Task: estimate the dielectric-dependent PBE0 result for a-Y0.9Ta0.1O1.6 on a ML MoSe2 substrate (remark: a learned potential made the glass; this method failed its lab check).
Answer: calculated Eg,ins 5.731 eV